Task: estimate the r2SCAN+U and HSE06 result for tetragonal Cr1 O6 Sb1 Ti1 [#102].
Answer: maximum polar LO phonon wavenumber 812 cm-1

Task: estimate the r2SCAN result for monoclinic B2 O6 Sr2 Zn1 [#12].
Answer: maximum polar LO phonon wavenumber 1387 cm-1

Task: estimate the r2SCAN result for orthorhombic Ag1 S1 Se2 Sr1 Y1 [#63].
Answer: maximum polar LO phonon wavenumber 279 cm-1

Q: What does r2SCAN+U and HSE06 give for trigonal Ba1 Fe1 O6 Te1 [#149]?
A: The maximum polar LO phonon wavenumber is 697 cm-1.

Q: What does r2SCAN give for monoclinic Cl1 Nb1 O8 Pb2 Se2 [#4]?
A: The maximum polar LO phonon wavenumber is 922 cm-1.

Q: What does r2SCAN give for rhombohedral Nb2 O3 [#148]?
A: The maximum polar LO phonon wavenumber is 723 cm-1.

Q: What does r2SCAN+U and HSE06 give for orthorhombic Ag2 Cr1 F5 [#71]?
A: The maximum polar LO phonon wavenumber is 624 cm-1.

Task: estimate the r2SCAN result for monoclinic Ca3 O9 Si2 Sn1 [#14].
Answer: maximum polar LO phonon wavenumber 1084 cm-1

Task: estimate the r2SCAN and HSE06 result for K2FeP2S6 [P21/c].
Answer: maximum polar LO phonon wavenumber 641 cm-1

Q: What does r2SCAN give for monoclinic Ca1 Ge1 O5 Sn1 [#15]?
A: The maximum polar LO phonon wavenumber is 838 cm-1.

Task: estimate the r2SCAN and r2SCAN+rVV10 result for orthorhombic Cs1 Dy1 Te3 Zn1 [#63].
Answer: maximum polar LO phonon wavenumber 197 cm-1

Task: estimate the r2SCAN result for rhombohedral H12 K2 N6 Zr1 [#167].
Answer: maximum polar LO phonon wavenumber 3519 cm-1

Q: What does r2SCAN give for tetragonal F3 K1 O1 Te1 [#86]?
A: The maximum polar LO phonon wavenumber is 708 cm-1.

Task: estimate the r2SCAN result for orthorhombic Ag1 Au1 Ba1 S2 [#67].
Answer: maximum polar LO phonon wavenumber 346 cm-1

Q: What does r2SCAN+rVV10 and HSE06 give for RbVSe2 [Fddd]?
A: The maximum polar LO phonon wavenumber is 345 cm-1.

Q: What does r2SCAN give for monoclinic Ge1 O5 Sr1 Zr1 [#15]?
A: The maximum polar LO phonon wavenumber is 821 cm-1.

Task: estimate the r2SCAN and r2SCAN+rVV10 result for monoclinic O8 Pb2 Ti3 [#12].
Answer: maximum polar LO phonon wavenumber 713 cm-1

Task: estimate the r2SCAN result for anatase (TiO<sub>2</sub>).
Answer: maximum polar LO phonon wavenumber 860 cm-1

Task: estimate the r2SCAN+U and HSE06 result for triclinic Mn1 O24 P6 Ta3 [#1].
Answer: maximum polar LO phonon wavenumber 1296 cm-1

Q: What does r2SCAN give for tetragonal Cu1 Ga1 S4 Sn1 [#82]?
A: The maximum polar LO phonon wavenumber is 375 cm-1.

Task: estimate the r2SCAN and r2SCAN+rVV10 result for antifluorite K<sub>2</sub>Se [#225].
Answer: maximum polar LO phonon wavenumber 173 cm-1

Q: What does r2SCAN and r2SCAN+rVV10 give for orthorhombic F2 O1 Ti1 [#20]?
A: The maximum polar LO phonon wavenumber is 1032 cm-1.

Task: estimate the r2SCAN and HSE06 result for SrVTeO6 [P-31c].
Answer: maximum polar LO phonon wavenumber 729 cm-1

Q: What does r2SCAN and r2SCAN+rVV10 give for half-Heusler LaPdBi?
A: The maximum polar LO phonon wavenumber is 138 cm-1.